Crystal & Case & Theory & Remark & Result \\
\hline
baddeleyite-type hafnium oxide & nitrogen in an interstitial position paired with nitrogen in an interstitial position (N_i–N_i) & HSE & N_i–N_i(-6) can rearrange into a lower defect; N_i–N_i(-6) is lower with its parts further apart; the host may rearrange around N_i–N_i(-6); N_i–N_i(-6) may not be converged; N_i(-3) can rearrange into a lower defect; the host may rearrange around N_i(-3); N_i can rearrange into a lower defect & complex binding energy (EF at the CBM, positive means attraction) -1.37 eV \\
4H-silicon carbide & antisite carbon on the silicon sublattice paired with oxygen in an interstitial position (C_Si–O_i) & r²SCAN & C_Si–O_i(+1) can rearrange into a lower defect; C_Si–O_i can rearrange into a lower defect & complex binding energy (C_Si^{0} + O_i^{+} ⇌ (C_Si–O_i)^{+}, positive means attraction) 1.66 eV \\